First-principles data

## CaNb2Ir2 (I4/mmm)
r²SCAN-L results
unit cell volume (Z = 2): 208.0 Å³
volume per atom: 20.80 Å³

## Ta5Pb (Cmmm)
DFT-HSE06 results
unit cell volume (Z = 2): 225.3 Å³

## ScHfInN (P-3m1, trigonal)
DFT-PBEsol results
unit cell volume: 132.7 Å³
number of atoms in the cell: 8

## Ru4Ni (Immm, orthorhombic)
DFT-PBEsol results
conventional cell volume: 128.4 Å³
number of atoms in the cell: 10